DFT results

We ran r²SCAN on hexagonal Mg₂IrSi [P6₃/mmc, no. 194] and found that its absorption of a small sphere in water (400 to 700 nm) is 16 μm²/μm³ and its absorption of a small sphere in water (700 to 1350 nm) is 4.8 μm²/μm³. We ran r²SCAN on cubic Zr₂TcPd [Fm3̄m, no. 225] and found that its absorption of a small sphere in water (400 to 700 nm) is 14 μm²/μm³ and its absorption of a small sphere in water (700 to 1350 nm) is 4.4 μm²/μm³. When AuCu3-type YPd₃ is calculated with r²SCAN, the absorption of a small sphere in water (400 to 700 nm) is 7.5 μm²/μm³ and the absorption of a small sphere in water (700 to 1350 nm) is 6.0 μm²/μm³. We ran r²SCAN on tetragonal Ca₂Cu₄AsP₃ [P4̄m2, no. 115] and found that its absorption of a small sphere in water (400 to 700 nm) is 16 μm²/μm³ and its absorption of a small sphere in water (700 to 1350 nm) is 6.7 μm²/μm³. We ran r²SCAN on Mg2Au2Sn [P4/mbm] and found that its absorption of a small sphere in water (400 to 700 nm) is 9.3 μm²/μm³ and its absorption of a small sphere in water (700 to 1350 nm) is 2.4 μm²/μm³. When Zr2TeSe [P4mm] is calculated with r²SCAN, the absorption of a small sphere in water (400 to 700 nm) is 18 μm²/μm³ and the absorption of a small sphere in water (700 to 1350 nm) is 5.8 μm²/μm³. We ran r²SCAN on tetragonal PdSn₅As₄ [I4/mmm, no. 139] and found that its absorption of a small sphere in water (400 to 700 nm) is 8.0 μm²/μm³ and its absorption of a small sphere in water (700 to 1350 nm) is 2.6 μm²/μm³. When ZrTi2Zn [P4/mmm] is calculated with r²SCAN, the absorption of a small sphere in water (400 to 700 nm) is 14 μm²/μm³ and the absorption of a small sphere in water (700 to 1350 nm) is 4.3 μm²/μm³.